We ran r²SCAN with spin–orbit coupling on electrons in monoclinic yttrium carbodiimide (space group No. 12) and found that its Seebeck coefficient at 300 K (doping 1e+18 per cm³) is -595 μV/K, its Seebeck coefficient at 300 K (doping 1e+19 per cm³) is -397 μV/K, its Seebeck coefficient at 300 K (doping 1e+20 per cm³) is -199 μV/K and its Seebeck coefficient at 300 K (doping 1e+21 per cm³) is -36 μV/K.

When Cs5NbS4Br2 (space group Amm2) is calculated with r²SCAN+rVV10, the mean electron mass is 2.10 m_e.